Computed values

Task: estimate the r2SCAN result for Rb2AuF4 [P4/mmm].
Answer: total moment μ_tot 0.00 μB per formula unit

Task: estimate the r2SCAN result for MnAg6Pt2 [Immm] (remark: another spin order may be lower).
Answer: total moment μ_tot 4.63 μB per formula unit

Task: estimate the r2SCAN result for Sc6Zr2N [P-3m1].
Answer: total moment μ_tot 5.19 μB per formula unit

Task: estimate the PBEsol result for λ-Fe2W (remark: doubtful).
Answer: total moment μ_tot 1.16 μB per formula unit

Task: estimate the r2SCAN result for BaScNi4P4 [P4/mmm].
Answer: total moment μ_tot 0.00 μB per formula unit

Q: What does HSE06 give for K8Bi3Ta5O24 [C2/m]?
A: The total moment μ_tot is 0.00 μB per formula unit.

Task: estimate the vdW-DF3-opt2 result for YGaCl [P-3m1].
Answer: total moment μ_tot 0.00 μB per formula unit

Task: estimate the r2SCAN result for LiNbO3-type PbZnO3 [R3c].
Answer: total moment μ_tot 0.00 μB per formula unit

Q: What does PBEsol give for BeCo [Pm-3m]?
A: The total moment μ_tot is 0.37 μB per formula unit.

Q: What does LDA give for MnGa2 [P4/mmm] (remark: other calculations of this phase find no net moment)?
A: The total moment μ_tot is 1.31 μB per formula unit.

Task: estimate the HSE06 result for LaTiGe [P4/nmm] (remark: doubtful; other calculations of this phase find no net moment).
Answer: total moment μ_tot 0.59 μB per formula unit

Q: What does r2SCAN+rVV10 give for NaGaSe2 [I4/mcm]?
A: The total moment μ_tot is 0.00 μB per formula unit.

Task: estimate the r2SCAN result for Cs2Co3S4 [Ibam].
Answer: total moment μ_tot 0.00 μB per formula unit

Task: estimate the r2SCAN result for orthorhombic praseodymium gallate (remark: 4f moments left out).
Answer: total moment μ_tot 0.00 μB per formula unit

Q: What does r2SCAN+rVV10 give for ZnAlAsTe [R3m]?
A: The total moment μ_tot is 0.00 μB per formula unit.

Task: estimate the LDA result for DyLi2Pb [Fm-3m] (remark: other calculations of this phase find no net moment).
Answer: total moment μ_tot 5.08 μB per formula unit

Q: What does r2SCAN give for tetragonal Fe2B [I4/mcm]?
A: The total moment μ_tot is 4.62 μB per formula unit.

Q: What does r2SCAN give for Re2RuOs2 [P63/mmc]?
A: The total moment μ_tot is 0.00 μB per formula unit.

Task: estimate the r2SCAN+rVV10 result for Cu2TcI6 [R-3].
Answer: total moment μ_tot 0.00 μB per formula unit

Task: estimate the r2SCAN+rVV10 result for CsPaO3 [Fd-3m].
Answer: total moment μ_tot 0.00 μB per formula unit

Q: What does r2SCAN give for Ni12Pd4B [Im-3m]?
A: The total moment μ_tot is 8.70 μB per formula unit.

Task: estimate the r2SCAN result for mercury(II) orthoborate [R-3c].
Answer: total moment μ_tot 0.00 μB per formula unit

Q: What does r2SCAN give for CsNb4O5F [P4/mmm]?
A: The total moment μ_tot is 0.00 μB per formula unit.

Task: estimate the r2SCAN+U result for La3FeO5 [Pm].
Answer: total moment μ_tot 0.00 μB per formula unit